DFT results

With r2SCAN, we obtain for Zn5Al4 (I4/mmm) a nearest neighbours (Zn–Al) of 2.73 Å and a nearest neighbours (Zn–Zn) of 2.75 Å.

With r²SCAN+U+rVV10, we obtain for RbAgCoBr4 (P21/m) a nearest neighbours (Co–Br) of 2.39 Å, a nearest neighbours (Ag–Br) of 2.66 Å and a nearest neighbours (Rb–Br) of 3.38 Å.

Calculations on CsAc2(IO6)(O2) (P2/m) with r2SCAN yield a nearest neighbours (O–O) of 1.50 Å, a nearest neighbours (I–O) of 1.87 Å, a nearest neighbours (Ac–O) of 2.49 Å and a nearest neighbours (Cs–O) of 3.14 Å.

With r2SCAN, we obtain for Sm3Co2Ge4 (C2/m) a nearest neighbours (Co–Ge) of 2.36 Å, a nearest neighbours (Sm–Co) of 2.98 Å and a nearest neighbours (Sm–Ge) of 3.02 Å.

Calculations on C8H8OS (P21/c) with r²SCAN+rVV10 yield a nearest neighbours (C–H) of 1.08 Å, a nearest neighbours (C–O) of 1.25 Å, a nearest neighbours (C–C) of 1.37 Å and a nearest neighbours (C–S) of 1.74 Å.

With r2SCAN, we obtain for Y2ZnIn3 (P63/mmc) a nearest neighbours (Zn–In) of 2.74 Å, a nearest neighbours (In–In) of 2.81 Å and a nearest neighbours (Y–In) of 3.17 Å.

With r2SCAN, we obtain for copper monotelluride (CuTe) (C2/m) a nearest neighbours (Cu–Te) of 2.59 Å.

Calculations on CaAg2Sn2 (I4/mmm) with r2SCAN yield a nearest neighbours (Sn–Sn) of 2.76 Å, a nearest neighbours (Ag–Sn) of 2.77 Å and a nearest neighbours (Ca–Sn) of 3.49 Å.

Calculations on Ca3Ir2Zn3 (Pnma) with r2SCAN yield a nearest neighbours (Ir–Zn) of 2.48 Å, a nearest neighbours (Ca–Zn) of 2.91 Å and a nearest neighbours (Ca–Ir) of 2.98 Å.

With r2SCAN, we obtain for Hf2FeSi2 (C2/m) a nearest neighbours (Fe–Si) of 2.25 Å and a nearest neighbours (Hf–Si) of 2.68 Å.

With r²SCAN+U, we obtain for BaTiF5 (C2/c) a nearest neighbours (Ti–F) of 1.89 Å and a nearest neighbours (Ba–F) of 2.59 Å.

With r2SCAN, we obtain for Rb2Li4Gd4S9 (C2/m) a nearest neighbours (Li–S) of 2.38 Å, a nearest neighbours (Gd–S) of 2.72 Å and a nearest neighbours (Rb–S) of 3.34 Å.

With r²SCAN+rVV10, we obtain for Ag3PdBr6Cl2 (C2/m) a nearest neighbours (Ag–Cl) of 2.44 Å, a nearest neighbours (Pd–Br) of 2.48 Å and a nearest neighbours (Ag–Br) of 2.74 Å.

With r2SCAN, we obtain for YPdCu (Cmcm) a nearest neighbours (Pd–Cu) of 2.66 Å and a nearest neighbours (Y–Pd) of 2.85 Å.

Calculations on BaAg2Al2 (I4/mmm) with r2SCAN yield a nearest neighbours (Ag–Al) of 2.65 Å and a nearest neighbours (Ba–Ag) of 3.53 Å.

With r2SCAN, we obtain for Ni6AsTe2 (I4mm) a nearest neighbours (Ni–As) of 2.45 Å, a nearest neighbours (Ni–Ni) of 2.46 Å and a nearest neighbours (Ni–Te) of 2.48 Å.

With r2SCAN, we obtain for ordered AuGa0.5Al1.5 (P-4m2) a nearest neighbours (Au–Al) of 2.59 Å and a nearest neighbours (Au–Ga) of 2.62 Å.

With r2SCAN, we obtain for Sc3NiGe2 (Pnma) a nearest neighbours (Ni–Ge) of 2.39 Å, a nearest neighbours (Sc–Ni) of 2.62 Å and a nearest neighbours (Sc–Ge) of 2.78 Å.

Calculations on C8H4N2O2 (P21/c) with r²SCAN+rVV10 yield a nearest neighbours (C–H) of 1.08 Å, a nearest neighbours (C–N) of 1.29 Å and a nearest neighbours (C–O) of 1.36 Å.

Calculations on HfRuIr2 (P4/mmm) with r2SCAN yield a nearest neighbours (Hf–Ir) of 2.78 Å and a nearest neighbours (Ru–Ir) of 2.78 Å.

Calculations on MgTiNiRh (F-43m) with r2SCAN yield a nearest neighbours (Mg–Ni) of 2.63 Å, a nearest neighbours (Mg–Rh) of 2.63 Å and a nearest neighbours (Ti–Ni) of 2.63 Å.

With r²SCAN+rVV10, we obtain for Tl2YBiSe4 (P2/m) a nearest neighbours (Y–Se) of 2.88 Å, a nearest neighbours (Bi–Se) of 2.94 Å and a nearest neighbours (Tl–Se) of 3.24 Å.

With r2SCAN, we obtain for Pd15AuSn4 (P4/mmm) a nearest neighbours (Pd–Sn) of 2.77 Å, a nearest neighbours (Pd–Pd) of 2.81 Å and a nearest neighbours (Pd–Au) of 2.82 Å.

With r²SCAN+U, we obtain for Cu2FeGaO4 (P-3m1) a nearest neighbours (Cu–O) of 1.83 Å, a nearest neighbours (Ga–O) of 2.00 Å and a nearest neighbours (Fe–O) of 2.02 Å.